Simulation summary

Calculations on PtUO4 [C2/m] (temperature: 600, doping: 20) with a relaxation time of 10 fs in r2SCAN with spin-orbit coupling yield a power factor S²σ at optimal electron doping at 600 K for a relaxation time of 10 fs of 13.0 μW/(cm K²) and a p-type power factor maximised over carrier concentration at 600 K for a 10 fs scattering time of 42.3 μW/(cm K²).
Calculations on RbAuTe [Cmcm] (temperature: 600, doping: 20) with a relaxation time of 10 fs in r2SCAN with spin-orbit coupling yield a power factor S²σ at optimal electron doping at 600 K for a relaxation time of 10 fs of 15.2 μW/(cm K²) and a p-type power factor maximised over carrier concentration at 600 K for a 10 fs scattering time of 25.0 μW/(cm K²).
Calculations on CuCl [Fm-3m] with a relaxation time of 10 fs in r2SCAN with spin-orbit coupling yield a power factor S²σ at optimal electron doping at 600 K for a relaxation time of 10 fs of 21.0 μW/(cm K²) and a p-type power factor maximised over carrier concentration at 600 K for a 10 fs scattering time of 152.8 μW/(cm K²).